First-principles data

rhombohedral Ga₃Ni₄Ge [R3] by r2SCAN meta-GGA -> spin polarisation of the current, negative for the minority spin 0.00 %, lowest plasma frequency of any direction 4.09 eV, highest plasma frequency of any direction 4.26 eV, resistivity times mean free path 17.2 10⁻¹⁶ Ω m², resistivity times mean free path, along the best axis 16.5 10⁻¹⁶ Ω m², resistivity times mean free path, along the worst axis 17.6 10⁻¹⁶ Ω m²
monoclinic Nb₂Ta₄C₅ [C2/m] by r2SCAN meta-GGA -> spin polarisation of the current, negative for the minority spin 0.00 %, lowest plasma frequency of any direction 3.31 eV, highest plasma frequency of any direction 4.12 eV, resistivity times mean free path 17.1 10⁻¹⁶ Ω m², resistivity times mean free path, along the best axis 14.6 10⁻¹⁶ Ω m², resistivity times mean free path, along the worst axis 22.8 10⁻¹⁶ Ω m²
Ba2Nb5O9 [P4/mmm] by r2SCAN meta-GGA -> spin polarisation of the current, negative for the minority spin 0.00 %, lowest plasma frequency of any direction 1.18 eV, highest plasma frequency of any direction 3.65 eV, resistivity times mean free path 30.5 10⁻¹⁶ Ω m², resistivity times mean free path, along the best axis 21.6 10⁻¹⁶ Ω m², resistivity times mean free path, along the worst axis 178.5 10⁻¹⁶ Ω m²
Zr2Co2Zn [P4/mbm] by r2SCAN+rVV10 -> spin polarisation of the current, negative for the minority spin 0.00 %, root-mean-square Fermi velocity 2.75 10⁵ m/s, lowest plasma frequency of any direction 2.35 eV, resistivity times mean free path 21.0 10⁻¹⁶ Ω m², resistivity times mean free path, along the best axis 16.1 10⁻¹⁶ Ω m², resistivity times mean free path, along the worst axis 24.8 10⁻¹⁶ Ω m²